Computed values

- CaSc3Al8 (space group R3m): r²SCAN theoretical band gap 0.0 eV